With a dielectric-dependent hybrid with spin–orbit coupling, we obtain for the junction between LaSc0.75In0.25O3 and BaSn0.25Ti0.75O3 grown on NdScO3(001) a ΔE_v (LaSc0.75In0.25O3 relative to BaSn0.25Ti0.75O3) of -0.0523 eV, a calculated band gap of LaSc0.75In0.25O3 of 6.43 eV and a calculated band gap of BaSn0.25Ti0.75O3 of 3.49 eV. With HSE06 with spin–orbit coupling, we obtain for the junction between Al0.5625Ga0.4375As0.8125P0.1875 and AlPSb (18.75% Sb) grown on GaAs(001) a ΔE_v (Al0.5625Ga0.4375As0.8125P0.1875 relative to AlP0.8125Sb0.1875) of 0.065 eV, a calculated band gap of Al0.5625Ga0.4375As0.8125P0.1875 of 1.920 eV and a calculated band gap of AlP0.8125Sb0.1875 of 1.522 eV.